GGA-PBEsol run on cubic ScMnIr4 (F-43m) (remark: not the ground state) finished: electronic DOS in a window of about ±0.2 eV centered on the Fermi energy = 0.954 states/eV per atom, spin polarization near the Fermi level = -1.29 %, largest local spin magnetic moment μ_spin = 4.000 μ_B
r²SCAN run on tetragonal La2Ni3Zn5 (P-4m2) finished: number of electrons in occupied 3d states per Zn atom = 10, EF-referenced center of mass of the occupied Zn 3d partial DOS = -7.40 eV
PBE0 run on ferroelectric orthorhombic HfO2, Mg substituting for Hf (Mg_Hf) (remark: the host may rearrange around Mg_Hf(0)) finished: (0/−2) transition level above the valence band = 1.52 eV
r²SCAN run on triclinic CuAgHgGeSe3Te (P1) finished: electronic DOS in a window of about ±0.4 eV centered on the Fermi energy = 0.129 states/eV per atom, maximum phonon frequency at Γ (simulation cell) = 253.0 cm-1, alloy formation enthalpy from the Cm parent compounds Ag2HgGeSe3Te and Cu2HgGeSe3Te = -0.443 meV/atom